Calculated properties

monoclinic HfO$_{2}$ [No. 14], C–Cu complex (C$_{\mathrm{O}}$–Cu$_{\mathrm{i}}$)
functional: hybrid DFT (HSE06)
remark: the host may rearrange around C_O–Cu_i(+4); a level of C_O–Cu_i may be missing
transition level above valence band (+4/0): 2.52 eV
transition level below conduction band (+4/0): 3.17 eV

tetragonal Zr$_{4}$PtAg [No. 123]
functional: DFT (r2SCAN)
remark: metallic, and in good metals electrons carry most of the heat
bulk over shear modulus: 2.47
longitudinal sound speed: 4.64 km/s
transverse sound speed: 2.38 km/s
mean sound speed: 2.66 km/s
Debye temperature: 289 K
minimum lattice thermal conductivity: 0.69 W/(m K)

B1 MgSe, +3.6% uniaxial deformation along [001], cell otherwise fixed
functional: DFT (LDA)
energy relative to the unstrained cell: 9.302 meV/atom
uniaxial stress, positive in tension: 3.950 GPa

AgAuS2 [C2/m], -1% uniaxial strain along [100]
functional: HSE06+D3(BJ)
remark: doubtful
theoretical band gap: 0.6 eV

TaN [I41md]
functional: DFT (r2SCAN)
mean phonon frequency (Ta): 202 cm-1
mean phonon frequency (N): 555 cm-1

a-Al$_{2}$O$_{3}$-MgO (molar ratio 55:45)
functional: r²SCAN+rVV10
remark: a learned potential made the glass
density: 3.11 g/cm³

tetragonal Sr$_{2}$PdZn$_{4}$Ga$_{3}$ [No. 115]
functional: DFT (r2SCAN)
states at the Fermi level per eV per atom of its element (Sr 4d): 0.44
states at the Fermi level per eV per atom of its element (Pd 4d): 0.23
states at the Fermi level per eV per atom of its element (Zn 3d): 0.013
states at the Fermi level per eV per atom of its element (Ga 4s): 0.039
states at the Fermi level per eV per atom of its element (Ga 4p): 0.58

orthorhombic ordered ZrI$_{0.5}$Cl$_{0.5}$Br$_{2}$ [No. 38]
functional: DFT (LDA)
remark: doubtful: it includes the strain energy of another functional's geometry
energy of mixing from ZrIBr2 and ZrClBr2 in the Cmcm structure: 9.732 meV/atom